- AgCuZnSiSe4 (I-4): PBEsol cell volume V (Z = 2) 353.5 Å³
- TiCuRu2 (R3m): PBEsol cell volume V (hexagonal axes, Z = 3) 163.6 Å³
- Pt3NiGe2Si2 (Pm): PBE cell volume V (8 atoms) 124.2 Å³
- Mg5S2Se3 (I-4m2): optB86b-vdW cell volume V 497.4 Å³, number of formula units Z 2
- Au3NbTe4 (P-3m1): r2SCAN+rVV10 cell volume V (8 atoms) 196.3 Å³
- Cd2Sn2As2BiSb (C2): SevenNet-l3i5+D3(BJ) (machine-learned potential) cell volume V (Z = 2) 504.6 Å³, volume per atom 31.54 Å³
- YCu2Al3 (P6/mmm): PET-OMAD-S (machine-learned potential) cell volume V 97.48 Å³, number of atoms in the cell 6
- Sr2Sc2O2S3 (C2/m): PBEsol cell volume V (Z = 2) 344.9 Å³, volume per atom 19.16 Å³
- TiNiGe (P-62m): PET-MAD-S 1.6 (machine-learned potential) cell volume V (9 atoms) 123.3 Å³, volume per atom 13.70 Å³
- NaAg3Ru4O12 (R-3m): r2SCAN cell volume V (hexagonal axes) 772.2 Å³, number of atoms in the cell 60
- Fr3RbAu4 (Pmmm): HSE06 cell volume V 336.5 Å³, number of formula units Z 1
- rock-salt GaTe (Fm-3m): HSE06 cell volume V (Z = 4) 201.1 Å³, volume per atom 25.13 Å³
- B3 aluminum arsenide: GFN1-xTB (tight binding) cell volume V (Z = 4) 173.6 Å³
- zinc metaborate (R-3): r2SCAN cell volume V (hexagonal axes, Z = 18) 1061 Å³, volume per atom 8.420 Å³
- Mg2Pt2ZnIn (P-4m2): r2SCAN+D3(BJ)-ATM cell volume V 117.4 Å³, number of atoms in the cell 6, volume per atom 19.57 Å³
- beta-cristobalite silica (I-42d): PET-OMat-S (machine-learned potential) cell volume V 186.9 Å³, number of atoms in the cell 12